{"compound": "IrBr3", "space_group": "C2/m, no. 12", "method": "r2SCAN+rVV10", "conduction-band mass along the layers [m₀]": 1.9, "electron effective mass for density of states calculations [m₀]": 2.4, "effective density of states at the conduction band edge at 300 K [cm^-3]": 9.2e+19, "energy separation to the next conduction band [eV]": 0.07, "effective hole mass [m₀]": 1.6, "effective mass of holes within the layers [m₀]": 1.3}
{"compound": "Sn2MoF8", "space_group": "P-1", "system": "119Sn Mössbauer spectrum", "method": "r2SCAN+rVV10", "δIS (Sn, rel. to CaSnO3 or SnO2) [mm/s]": 3.78, "nuclear quadrupole splitting of Sn [mm/s]": 1.92, "EFG Vzz (Sn) [×10²¹ V/m²]": -23.0, "asymmetry parameter η of the Sn EFG tensor": 0.13}
{"compound": "BaMg2LaMn", "space_group": "P4/mmm, no. 123", "method": "PBEsol", "formation energy [eV per atom]": 0.19}
{"compound": "CaNbF6", "space_group": "P-1", "method": "r2SCAN", "Curie transition temperature [K]": 0.83, "magnetic ordering temperature in the mean-field approximation [K]": 1.2, "Curie–Weiss θ [K]": 1.2, "magnon bandwidth [meV]": 1.1, "magnon stiffness [meV Å²]": 2.3, "A_exch [pJ/m]": 0.01}
{"compound": "orthorhombic BaSi2", "space_group": "Pnma", "system": "Ru substituting for Si (site 2 of 3), 1 in 16", "method": "EV93", "calculated energy gap between occupied and unoccupied states [eV]": 0.098}
{"compound": "Pd6SbTe2", "space_group": "I4mm", "system": "121Sb Mössbauer spectrum", "method": "r2SCAN", "Sb isomer shift relative to InSb [mm/s]": 1.04, "signed quadrupole coupling constant (QCC) of Sb [mm/s]": 0.05, "EFG Vzz (Sb) [×10²¹ V/m²]": -0.121, "asymmetry parameter η of the Sb EFG tensor": 0.00}
{"compound": "RbCeScCl6", "space_group": "C2/c, no. 15", "method": "r2SCAN+U", "volume per atom [A^3/atom]": 33.9}
{"compound": "Ta4Zn3", "space_group": "P6/mmm", "system": "(10-10) surface, ending in Ta over 2 Zn", "method": "r2SCAN", "work function [eV]": 3.93}
{"compound": "ZnSnSbAs", "space_group": "R3m, no. 160", "method": "r2SCAN+rVV10", "dE_g/dP [meV/GPa]": -14.2, "calculated slope of Eg versus the natural logarithm of volume [eV]": 0.73, "calculated aV (lowest direct gap) [eV]": -4.10, "incompressibility K [GPa]": 51.8}
{"compound": "SrAl2Sb2O7", "space_group": "R32", "system": "Li on Sr's site", "method": "HSE06", "remark": "further charges may be stable", "charge-state transition level (0/-1) referenced to the VBM [eV]": 0.65, "charge-state transition level (0/-1) under the CBM [eV]": 3.72}
{"compound": "Na6OTe2", "space_group": "P-3m1, no. 164", "method": "PET-OMat-S (machine-learned potential)", "wavenumber of the lowest-lying optical phonon at the Brillouin zone centre (negative if imaginary) [cm^-1]": 36.84, "mean κ_lat (T = 300 K) [W m-1 K-1]": 0.844, "in-plane (⊥ c) lattice thermal conductivity at 300 K [W m-1 K-1]": 0.766, "c-axis phonon thermal conductivity κph at T = 300 K [W m-1 K-1]": 1.001, "Tr(κL)/3 at 300 K with zero isotopic mass variance [W m-1 K-1]": 0.846}
{"compound": "Zr2N2O", "space_group": "I4/mmm", "method": "r2SCAN+rVV10", "calculated lowest direct bandgap [eV]": 2.379}
{"compound": "ZrTiHfN3", "space_group": "Imm2, no. 44", "method": "LDA", "calculated VBM–CBM gap [eV]": 0.00}
{"compound": "Pt2Cu3Au", "space_group": "P4/mmm, no. 123", "method": "r2SCAN", "density of states at the Fermi energy including spin-orbit interaction [per eV per atom]": 0.44}
{"compound": "LiAuH2", "space_group": "R-3m, no. 166", "system": "uniaxial strain ε = -3% along [11-20]", "method": "vdW-DF2", "volume per atom [A^3/atom]": 12.0}
{"compound": "Rb6U2Mo4O21", "space_group": "P-1, no. 2", "method": "r2SCAN shifted to the HSE06 gap with spin–orbit coupling", "direct absorption onset at α = 1 μm⁻¹ [eV]": 3.75, "calculated onset–gap separation (E_onset − E_gap) [eV]": 0.03, "direct absorption onset at α = 10 μm⁻¹ [eV]": 4.82, "589 nm absorption coefficient due to k-conserving transitions [per μm]": 0.00, "ideal solar cell efficiency for a 0.5 μm thick absorber with direct absorption only [%]": 0.4}
{"compound": "W2Co", "space_group": "Cmcm, no. 63", "method": "r2SCAN+SOC", "near-Fermi-level density of states (DOS, window half-width ≈ 0.2 eV) [states/eV per atom]": 0.577}
{"compound": "PrTbYb2S6", "space_group": "P2_1/m, no. 11", "method": "HSE06", "remark": "4f levels left out", "calculated VBM–CBM gap [eV]": 1.51}
{"compound": "Ag3SO4F", "space_group": "P-43m", "method": "PBEsol", "remark": "without LO-TO splitting", "top zone-centre optical mode [cm^-1]": 1018}
{"compound": "Ba2UNpO6", "space_group": "C2/m, no. 12", "method": "r2SCAN+U", "convex hull distance ΔE_hull [meV atom⁻¹]": 0.0, "mass density [g/cm3]": 8.15}
{"compound": "NaGdSe2", "space_group": "R-3m, no. 166", "method": "r2SCAN50", "magnetization M [μ_B/atom]": 1.75}
{"compound": "Sr2In6Ga", "space_group": "P-3m1, no. 164", "system": "lattice parameters set to Sr2In6Sn values", "method": "LDA", "calculated VBM–CBM gap [eV]": 0.00}
{"compound": "Ti3RuIr2", "space_group": "P4/mmm, no. 123", "method": "r2SCAN", "modulus of elasticity in shear [GPa]": 93.9, "tensile modulus [GPa]": 248, "Poisson ratio (ν)": 0.32, "mass density [g/cm3]": 11.8, "incompressibility K [GPa]": 233, "universal anisotropy": 0.25}
{"compound": "MgV2O6", "space_group": "C2/m, no. 12", "system": "uniaxial strain ε = -3.6% along [100]", "method": "MACE-MPA-0 (machine-learned potential)", "remark": "doubtful: a label or description may not fit the structure that was computed", "total energy per atom referenced to zero strain [meV atom⁻¹]": 2.107, "applied uniaxial stress (σ > 0 for tension) [GPa]": -1.329}